Within DFT-HSE06, rhombohedral MgMn₂F₆ (R-3, No. 148) is found to have a cell volume (hexagonal axes, 27 atoms) of 422.0 Å³. monoclinic lithium iron arsenate (Pc, No. 7) was studied in r2SCAN+U, where its cell volume equals 187.0 Å³ and its number of atoms in the cell equals 14. Within DFT-HSE06, rhombohedral ZnCdSeTe (R3m, No. 160) is found to have a cell volume (hexagonal axes, 12 atoms) of 348.0 Å³. Within DFT-r2SCAN, tetragonal MgZn₄Se₅ (I-4, No. 82) is found to have a cell volume of 468.0 Å³, a number of formula units Z of 2 and a volume per atom of 23.40 Å³. NaS (Cmce) was studied in DFT-PBEsol (remark: doubtful: it relaxed to a cell whose proportions differ from the given one's by over 8%), where its cell volume equals 346.5 Å³, its number of atoms in the cell equals 16 and its volume per atom equals 21.66 Å³. Cr3CAs (Cmcm) was studied in DFT-r2SCAN, where its cell volume (Z = 4) equals 251.6 Å³. Within DFT-PBEsol, tetragonal La₂CoVS₆ (P4/mmm, No. 123) is found to have a cell volume (Z = 1) of 184.2 Å³. rhombohedral Hf₂S₃Se (R3m, No. 160) was studied in r2SCAN+D3(BJ), where its cell volume (hexagonal axes) equals 822.3 Å³ and its number of formula units Z equals 6. Within DFT-r2SCAN, CaGe2Bi2 (P-1) is found to have a cell volume of 2273 Å³ and a number of formula units Z of 16. YGa3N4 (Pm-3m) was studied in DFT-PBE, where its cell volume equals 91.43 Å³ and its number of atoms in the cell equals 8. Within DFT-PBEsol, V2AlB2 (Cmmm) is found to have a cell volume (10 atoms) of 100.6 Å³. rhombohedral In₂Ga₂PAs₃ (R3m, No. 160) was studied in DFT-PBEsol, where its cell volume (hexagonal axes) equals 593.3 Å³ and its number of formula units Z equals 3. Bi2OF4 (P21/m) was studied in r2SCAN+rVV10, where its cell volume equals 202.7 Å³ and its number of formula units Z equals 2. triclinic TlAg₃₁O₁₆N₁₆S₈ (P1, No. 1) was studied in r2SCANh, where its cell volume (72 atoms) equals 1087 Å³ and its volume per atom equals 15.10 Å³. orthorhombic Ca₃La₃Sn₂ (Pmmm, No. 47) was studied in DFT-PBEsol, where its cell volume (Z = 1) equals 244.8 Å³. Within PET-OMAD-S (machine-learned potential), monoclinic zinc molybdate (P2₁/c, No. 14) (remark: doubtful: the cell may not be fully relaxed) is found to have a cell volume (24 atoms) of 624.4 Å³. Within r2SCAN+rVV10, triclinic C₉H₄Cl₃IO (P-1, No. 2) is found to have a cell volume of 529.9 Å³ and a number of formula units Z of 2. InSe (Cm) was studied in r2SCAN+D3(BJ), where its cell volume equals 236.4 Å³ and its number of formula units Z equals 4. Within DFT-r2SCAN, monoclinic RbK₂NaBr₄ (P2/m, No. 10) is found to have a cell volume (8 atoms) of 281.6 Å³. Within DFT-HSE06, rhombohedral Cu₂SnBr₃Cl₃ (R3, No. 146) is found to have a cell volume (hexagonal axes) of 796.2 Å³ and a number of atoms in the cell of 27. TbAgSn (P63mc) was studied in DFT-r2SCAN, where its cell volume equals 142.8 Å³ and its number of atoms in the cell equals 6. Within DFT-PBEsol, TiNiSi (P-62m) is found to have a cell volume of 115.1 Å³ and a number of atoms in the cell of 9. Within DFT-PBE, Mn6PbGeC2 (P4/mmm) is found to have a cell volume (10 atoms) of 117.0 Å³. Within PET-MAD-S 1.6 (machine-learned potential), rhombohedral KCd₂Hg₂Sb₃ (R-3m, No. 166) is found to have a cell volume (hexagonal axes, Z = 3) of 771.9 Å³ and a volume per atom of 32.16 Å³. cubic ordered Ga₀.₂₅Al₀.₇₅P (P-43m, No. 215) was studied in r2SCAN+rVV10, where its cell volume (8 atoms) equals 163.0 Å³. cubic V₆SiAs (Pm-3, No. 200) was studied in LAK, where its cell volume (Z = 1) equals 106.9 Å³. Within DFT-r2SCAN, LuCuGe (P63mc) is found to have a cell volume (6 atoms) of 105.8 Å³ and a volume per atom of 17.64 Å³. Within CAM-B3LYP, cubic diamond (carbon) is found to have a cell volume (8 atoms) of 44.84 Å³. Within DFT-PBEsol, TaNb3 (Fm-3m) is found to have a cell volume of 280.4 Å³ and a number of atoms in the cell of 16. triclinic RbV₄O₁₀ (P-1, No. 2) was studied in PBE0, where its cell volume equals 418.5 Å³, its number of formula units Z equals 2 and its volume per atom equals 13.95 Å³. monoclinic Ag₇Bi₈As₉ (Pm, No. 6) was studied in r2SCAN+rVV10, where its cell volume equals 1169 Å³, its number of atoms in the cell equals 48 and its volume per atom equals 24.36 Å³. Within DFT (LDA), rock-salt AgCl (Fm-3m) is found to have a cell volume (8 atoms) of 153.3 Å³.